Computed values

We ran r2SCAN meta-GGA on La3PdGa10 [Pmmm] and found that its CIELAB lightness L* is 79, its color coordinate a* is 0.00, its colour coordinate b* is 1 and its CIE 1976 a,b chroma is 1.
When MgTiPt [P-3m1] is calculated with r2SCAN meta-GGA, the CIELAB lightness L* is 80, the color coordinate a* is -4, the colour coordinate b* is 9 and the CIE 1976 a,b chroma is 10.
When ZrPt$_7$Si$_2$ [I4/mmm] is calculated with r2SCAN meta-GGA, the CIELAB lightness L* is 81, the color coordinate a* is -4, the colour coordinate b* is 3 and the CIE 1976 a,b chroma is 5.
We ran r2SCAN meta-GGA on HfNi$_4$Al$_8$ [I4/mmm] and found that its CIELAB lightness L* is 78, its color coordinate a* is 0.00, its colour coordinate b* is 5 and its CIE 1976 a,b chroma is 5.
When Co$_4$Ga$_3$Al [P4/mmm] is calculated with r2SCAN meta-GGA, the CIELAB lightness L* is 74, the colour coordinate b* is 5 and the CIE 1976 a,b chroma is 5.
When CaY$_2$Mg$_3$ [P4/mmm] is calculated with r2SCAN meta-GGA, the CIELAB lightness L* is 78, the color coordinate a* is 1, the colour coordinate b* is 0.00 and the CIE 1976 a,b chroma is 1.
When MgPd$_2$Sb$_2$ [Pmmn] is calculated with r2SCAN meta-GGA, the CIELAB lightness L* is 77, the color coordinate a* is 1, the colour coordinate b* is 6 and the CIE 1976 a,b chroma is 6.
When Sc2FeCuC [P4/mmm] is calculated with r2SCAN meta-GGA, the CIELAB lightness L* is 72, the color coordinate a* is -1, the colour coordinate b* is 0.00 and the CIE 1976 a,b chroma is 1.
When Ca$_2$CuAg [Amm2] is calculated with r2SCAN meta-GGA, the CIELAB lightness L* is 87, the color coordinate a* is -3, the colour coordinate b* is 7 and the CIE 1976 a,b chroma is 8.
When HfPtAl [P-62c] is calculated with r2SCAN meta-GGA, the CIELAB lightness L* is 79, the color coordinate a* is -1, the colour coordinate b* is 0.00 and the CIE 1976 a,b chroma is 1.
When Sr$_2$Pt$_4$ZnSn$_3$ [P$\bar{4}$m2] is calculated with r2SCAN meta-GGA, the CIELAB lightness L* is 80, the color coordinate a* is -3, the colour coordinate b* is 8 and the CIE 1976 a,b chroma is 8.
When SrZn4Si3 [P4/mmm] is calculated with r2SCAN meta-GGA, the CIELAB lightness L* is 79, the color coordinate a* is 0.00, the colour coordinate b* is -2 and the CIE 1976 a,b chroma is 2.